Task: estimate the r2SCAN result for Sc6Ru5Cu (Immm).
Answer: absorption cross section per unit volume of a small sphere in water from 400 to 700 nm 16 μm²/μm³ and absorption cross section per unit volume of a small sphere in water from 700 to 1350 nm 7.2 μm²/μm³

Q: What does r2SCAN with HSE06 band edges give for lanthanum on the strontium site in tetragonal HfSrO3 (I4/mcm) (remark: further charges may be stable; The perfect crystal gains by a distortion that a defect or a carrier set off in another calculation, so it is probably unstable at 0 K, and these numbers are for the undistorted form)?
A: The unpaired-spin count for q = +1 is 0.00 and the unpaired-spin count for q = 0 is 1.

When unstrained ZnS (2H, P63mc) is measured, the band gap is 3.91 eV (2 K, gap at Gamma).
Q: What does DD-RSH-CAM give for wurtzite ZnS (P63mc) (-0.8% uniaxial strain parallel to [11-20])?
A: The calculated smallest direct gap is 3.993 eV.

Task: estimate the r2SCAN result for CrMo4V (P4/mmm).
Answer: Bader partial charge averaged over V sites 0.70 e, Bader partial charge averaged over Mo sites -0.22 e and Bader partial charge averaged over Cr sites 0.18 e

Q: What does r2SCAN give for AlRh7 (Fm-3m)?
A: The C11 is 394 GPa, the C12 is 198 GPa and the C44 is 180 GPa.

Q: What does r2SCAN give for a dilute Si dopant in PdHfSb (Pnma) (remark: it replaces Sb; with a chemical potential of -0.64 eV for the replaced atom)?
A: The enthalpy of solution from the pure element is -1.54 eV.

Q: What does rev-vdW-DF2 give for Sb3Te4 (R-3m)?
A: The density of states within about 0.2 eV of the Fermi energy is 0.527 states/eV per atom.

Q: What does r2SCAN give for a (10-1)-oriented surface of LiBrO4·H2O (C2/c) (O-terminated, with BrO2H beneath, from the bulk band edges)?
A: The surface ionization potential is 8.95 eV.

Task: estimate the phonons at Γ and the response to a field (r2SCAN) result for V2CaO6 (Pbcn).
Answer: static dielectric constant used in AMSET 21.5 and effective polar optical phonon energy 68 meV

Q: What does HSE06 give for glassy Al0.46Si0.44Ti0.1O1.77 (remark: a learned potential made the glass)?
A: The calculated electronic band gap taking tail states into account is 4.553 eV.

Task: estimate the r2SCAN + SOC result for negative charge carriers (e⁻) in Bi2TmO4I (P4/mmm).
Answer: thermoelectric power at 300 K and a carrier density of 1e+18 cm⁻³ -328 uV/K, thermoelectric power at 300 K and a carrier density of 1e+19 cm⁻³ -148 uV/K and thermoelectric power at 300 K and a carrier density of 1e+20 cm⁻³ -41 uV/K

Task: estimate the HSE06 + SOC result for electrons in Ca3InP3 (Pnma).
Answer: thermoelectric power at 900 K and a carrier density of 1e+18 cm⁻³ -572 uV/K, thermoelectric power at 900 K and a carrier density of 1e+19 cm⁻³ -375 uV/K, thermoelectric power at 900 K and a carrier density of 1e+20 cm⁻³ -189 uV/K and thermoelectric power at 900 K and a carrier density of 1e+21 cm⁻³ -55 uV/K

Q: What does HSE06 give for a (101)-oriented surface of SnHgAg2S4 (I-42m) (terminated by half a layer of Hg, with S beneath, from the bulk band edges)?
A: The surface ionization potential is 6.03 eV.

Q: What does r2SCAN give for PuTl2RbF6 (P21/c)?
A: The distance to the convex hull is 65 meV atom⁻¹, the cohesive energy (E_coh) is 4.30 eV atom⁻¹, the density is 6.54 g/cm3 and the formation energy with SOC is -2.905 eV atom⁻¹.

Task: estimate the r2SCAN+rVV10 result for NiHf (R-3m).
Answer: calculated energy gap 0.00 eV

Q: What does HSE06 + SOC give for negative charge carriers (e⁻) in Cd2HgMgSe4 (I-42m)?
A: The thermoelectric power at 600 K and a carrier density of 1e+18 cm⁻³ is -327 uV/K, the thermoelectric power at 600 K and a carrier density of 1e+19 cm⁻³ is -149 uV/K and the thermoelectric power at 600 K and a carrier density of 1e+20 cm⁻³ is -46 uV/K.

Task: estimate the r2SCAN result for GaNiTb (Pnma).
Answer: absorption cross section per unit volume of a small sphere in water from 400 to 700 nm 18 μm²/μm³ and absorption cross section per unit volume of a small sphere in water from 700 to 1350 nm 5.9 μm²/μm³

Q: What does PBEsol give for a neutral boron vacancy in Al3B2As5 (Cm) (30 atoms per supercell, pure elements as reference)?
A: The formation energy E_f is 1.37 eV.

Q: What does HSE06 give for nickel on the silicon site in glassy silicon-nitrogen-oxygen (36.4 at.% Si, 18.2 at.% N and 45.5 at.% O) (remark: this method missed its lab check in oxides; a learned potential made the glass; HSE06 spreads holes too much in silica)?
A: The site-to-site standard deviation of the vertical transition level (0 → -1) relative to the valence band maximum is 0.71 eV, the site-to-site standard deviation of the vertical transition level (-1 → -2) relative to the valence band maximum is 0.55 eV and the site-to-site standard deviation of the vertical transition level (-2 → -1) relative to the valence band maximum is 0.48 eV.

Q: What does r2SCAN+U give for Fe4Mn2BaO11 (Cc)?
A: The K_0 is 167 GPa.

Q: What does r2SCAN give for NbAs (P-6m2)?
A: The principal EFG component V_zz at the Nb site is -0.70 ×10²¹ V/m², the electric field gradient asymmetry η at the niobium nucleus is 0.00, the absolute value of the nuclear quadrupole coupling constant of niobium is 5.42 MHz, the highest Nb NQR frequency is 0.903 MHz, the principal EFG component V_zz at the As site is -1.67 ×10²¹ V/m² and the electric field gradient asymmetry η at the arsenic nucleus is 0.00.

Task: estimate the r2SCAN result for Ga in place of Si at the interface of CaF2 on Si(111) (1.95×10¹⁴ per cm²) (remark: a nearly equal site gives another shift; includes band bending; an idealized interface; this method failed its lab check).
Answer: upward shift of the CaF2 band edges relative to silicon caused by the dopant 0.45 eV

Q: What does MACE-MPA-0 (machine-learned potential) give for Zn2La2I (P-6m2)?
A: The lowest zone-center optical phonon frequency (negative if imaginary) is 65.55 cm-1.

Q: What does AM05 give for PtMn5 (Cmmm) (remark: doubtful: it includes the strain energy of another functional's geometry)?
A: The heat of formation is 0.00 eV atom⁻¹.